formula & symmetry & theory & result \\
\hline
orthorhombic Fe7B2 (iron boride) & Cmmm & r²SCAN & unit cell volume (Z = 2) 182.7 Å³ \\
orthorhombic La12MgGe5 (lanthanum magnesium germanide) & Immm & r²SCAN & unit-cell volume (36 atoms) 1146 Å³ \\
orthorhombic SnO (tin oxide) & Pmn21 & PBE+D3(BJ) & unit cell volume 74.16 Å³; number of formula units Z 2 \\
RuCu2Al6 & Fmmm & PBE & conventional cell volume 597.5 Å³; number of formula units Z 4 \\
Er6Sc2As7 & Fm-3m & r²SCAN & cell volume (Z = 4) 1435 Å³; volume per atom 23.92 Å³ \\
orthorhombic intermetallic Sc5Tl2Bi2 & Cmce & r2SCAN+rVV10 & unit cell volume (Z = 4) 886.7 Å³ \\
Zr5Zn & P4/mmm & PBEsol & cell volume (Z = 1) 125.2 Å³; volume per atom 20.87 Å³ \\
rhombohedral intermetallic U3Pt4 & R-3 & r²SCAN & cell volume (hexagonal axes, Z = 6) 890.8 Å³; volume per atom 21.21 Å³ \\
tetragonal Ta4Fe5Ge (tantalum iron germanide) & P4/mmm & MACE-MPA-0 (machine-learned potential) & unit-cell volume (10 atoms) 138.4 Å³ \\
hexagonal intermetallic Ti3IrPdIn3 & P-6 & r²SCAN & unit cell volume 143.7 Å³; number of atoms in the cell 8 \\
TiNi4 & I4/m & vdW-DF3-opt2 & unit cell volume 113.3 Å³; number of formula units Z 2 \\
In2MoO6 & P42/mnm & r2SCANh & unit-cell volume 219.1 Å³; number of formula units Z 2 \\
cubic ZrRuFeSi (zirconium ruthenium iron silicide) & F-43m & B1WC & volume of the conventional unit cell (Z = 4) 217.0 Å³ \\
trigonal ZrTaSTe3 & P3m1 & rVV10 & volume of the conventional unit cell (6 atoms) 164.3 Å³ \\
trigonal InGaN2 (indium gallium nitride) & P3m1 & PET-MAD-S 1.6 (machine-learned potential) & cell volume 53.77 Å³; number of atoms in the cell 4 \\
La3Au3Sb4 & I-43d & r²SCAN & unit cell volume 1064 Å³; number of atoms in the cell 40 \\